Computed values

When Janus SnSSe (P3m1, No. 156) is calculated with PBE+D3(BJ), the unit cell volume is 72.08 Å³ and the number of formula units Z is 1.

When tetragonal germanium dioxide is calculated with DFT-PBEsol, the unit cell volume (6 atoms) is 56.36 Å³ and the volume per atom is 9.394 Å³.

We ran MACE-MPA-0 (machine-learned potential) on Co2Cu3Au3 (P2/m, No. 10) and found that its conventional cell volume (Z = 1) is 114.4 Å³.

We ran DFT (r2SCAN) on Ta2SnO6 (C2/m) and found that its unit cell volume (18 atoms) is 261.6 Å³.

We ran SevenNet-0 (machine-learned potential) on hexagonal close-packed palladium and found that its unit-cell volume (2 atoms) is 30.94 Å³.

When LiMg2Sb (Fm-3m, No. 225) is calculated with DFT (r2SCAN), the unit cell volume (Z = 4) is 363.0 Å³.

When Ru3NiGe4 (Pm, No. 6) is calculated with MACE-MPA-0 (machine-learned potential), the volume of the conventional unit cell (Z = 1) is 118.2 Å³.

We ran DFT (r2SCAN) on Li2CaSiO4 (lithium calcium silicate) (I-42m, No. 121) and found that its unit cell volume (16 atoms) is 163.4 Å³ and its volume per atom is 10.22 Å³.

We ran DFT-PBEsol on Ru3Si7 (Im-3m, No. 229) and found that its conventional cell volume is 579.2 Å³ and its number of formula units Z is 4.

When In3Pt2 (C2/m, No. 12) is calculated with hybrid DFT (HSE06), the unit-cell volume is 200.8 Å³, the number of atoms in the cell is 10 and the volume per atom is 20.08 Å³.

We ran SevenNet-0 (machine-learned potential) on NbMoRu2Co4 (Cmmm, No. 65) and found that its volume of the conventional unit cell is 206.1 Å³ and its number of formula units Z is 2.

When GdCo2CmO6 (Pmc21) is calculated with r2SCAN+U, the cell volume (20 atoms) is 214.8 Å³.